First-principles data

Within r2SCAN, Hf on the Al site adjacent to a vacancy on the Al sublattice (Hf_Al–V_Al) in AlN is found to have a lowest energy found relative to the nearest pair (charge -2, 4.37 Å apart) of 0.87 eV.

Within r2SCAN, La on the Zr site adjacent to La on the Zr site (La_Zr–La_Zr) in baddeleyite (O2Zr) is found to have a lowest energy found relative to the nearest pair (charge -2, 4.56 Å apart) of 0.04 eV.

Within r2SCAN, a vacancy of In next to a vacancy of O in bixbyite In2O3 (space group Ia-3) is found to have a lowest energy found relative to the nearest pair (charge -1, 4.78 Å apart) of 1.25 eV and a lowest energy found relative to the nearest pair (charge -1, 4.98 Å apart) of 0.96 eV.

Within r2SCAN, As on the Si site adjacent to B on the Ge site (As_Si–B_Ge) in zincblende Si0.5Ge0.5 (ordered alloy) is found to have a lowest energy found relative to the nearest pair (charge 0, 4.6 Å apart) of 0.00 eV.